DFT results

Formula & Symmetry & System & Theory & Result \\
\hline
Sc4RuRh & P4/mmm & - & r2SCAN & number of electrons in occupied 3d states per Sc atom 1.8; normalized first moment of the occupied Sc 3d projected density of states about EF -1.92 eV; number of electrons in occupied 4d states per Ru atom 7.5; normalized first moment of the occupied Ru 4d projected density of states about EF -2.33 eV; number of electrons in occupied 4d states per Rh atom 8.4; normalized first moment of the occupied Rh 4d projected density of states about EF -3.14 eV \\
AuNb2Ta3 & P4/mmm & neutral niobium antisite on the gold site, 24 atoms per supercell & vdW-DF-cx & mean density of states in a window of roughly ±0.4 eV centred on EF 0.938 states/eV per atom \\
copper aluminium disulphide & P-4m2 & sulfur vacancy, defect formation energy minimized over growth conditions & r²SCAN with HSE06 band edges & formation energy with the Fermi level at midgap 2.22 eV \\
ordered Hf0.5Zr0.5O2 & Pc & interstitial hydrogen atom neighboring a tungsten substitutional on hafnium, alloy with ordered site occupancy & HSE06 & trap level Et − Ev (2+/3+) 2.90 eV; trap depth Ec − Et (2+/3+) 2.68 eV; trap level Et − Ev (+/2+) 3.21 eV; trap depth Ec − Et (+/2+) 2.37 eV; trap level Et − Ev (0/+) 3.80 eV; trap depth Ec − Et (0/+) 1.78 eV \\
MnPd2Cu & I4/mmm & - & r2SCAN & number of electrons in occupied 3d states per Mn atom 5.4; normalized first moment of the occupied Mn 3d projected density of states about EF -3.03 eV; number of electrons in occupied 4d states per Pd atom 9.5; normalized first moment of the occupied Pd 4d projected density of states about EF -2.89 eV; number of electrons in occupied 3d states per Cu atom 9.8; normalized first moment of the occupied Cu 3d projected density of states about EF -2.24 eV \\
Al6As4Se4Zn & I-42m & - & r²SCAN+rVV10 & shear modulus μ 35 GPa; Young's modulus (Y) 88 GPa \\
AlBMn & Cmcm & - & r2SCAN & theoretical density 4.89 g/cm³; energy relative to competing phases 32 meV/atom; atomization energy per atom 4.64 eV per atom; electronic density of states at the Fermi level N(EF) 0.26 per eV per atom \\
(VO)3(AsO4)2·2H2O & P-1 & - & r²SCAN+U & stiffness matrix element C44 43.0 GPa; stiffness matrix element C55 44.8 GPa; stiffness matrix element C66 56.0 GPa; stiffness matrix element C14 -2.8 GPa; stiffness matrix element C15 3.7 GPa; stiffness matrix element C16 3.3 GPa \\
CdCl6RbSb & P312 & (0001)-plane biaxial strain: +2.4% & PBEsol & strain energy per atom 3.205 meV/atom; mean in-plane stress σ∥ (positive = tensile) 0.707 GPa \\
TlInNpCl6 & P42nm & - & r²SCAN+rVV10 & hole effective mass in the ab plane 1.9 m₀; hole effective mass along c 0.85 m₀ \\
F2NiO4 (110) surface & Pca2_1 & top layer O, then O and O & r²SCAN+rVV10 & O magnetic moment (topmost sites, within atomic spheres) 0.48 μ_B; Ni magnetic moment (topmost sites, within atomic spheres) 1.40 μ_B \\
ordered Ga0.25Al0.75Sb & P-43m & interstitial hydrogen atom & HSE06 & trap level Et − Ev (-/+) 0.68 eV; trap depth Ec − Et (-/+) 0.44 eV \\